Computed values

formula & space group & case & functional & cleavage energy E$_{cl}$ [J/m^2] \\
\hline
SeTaTe & P3m1 & two-dimensional (2D) nanosheet, 2L & r2SCAN+D3(BJ) & 0.5 \\
Bi2SSe2 & R3m & sheet, 3 layers & HSE06+D3 & 0.2 \\
In4S3Se3 & Pm & sheet, 2 layers & rVV10 & 0.4 \\
WMo3Se4Te4 & Cm & sheet, 3 layers & PET-OMat-S+D3(BJ) (machine-learned potential) & 0.6 \\
Hf$_4$S$_8$Se$_2$V & Cm & two-dimensional (2D) nanosheet, 1 ML & rVV10 & 0.4 \\
S$_4$SnTe & P2/m & two-dimensional (2D) nanosheet, 1 ML & r2SCAN+D3(BJ) & 0.3 \\
PtS$_{10}$Sn$_4$ & C2/m & two-dimensional (2D) nanosheet, 1 ML & SevenNet-0+D3(BJ) (machine-learned potential) & 0.3 \\
MoSSe & R3m & two-dimensional (2D) nanosheet, 2L & rVV10 & 0.5 \\